First-principles data

BiF₅ (bismuth(V) fluoride) [I4/m, #87], zirconium incorporated on the bismuth sublattice (ZrBi) by r²SCAN+rVV10 with HSE06 band edges → no. of unpaired electrons for defect charge +1 0.00, no. of unpaired electrons for defect charge 0 1, no. of unpaired electrons for defect charge -1 0.00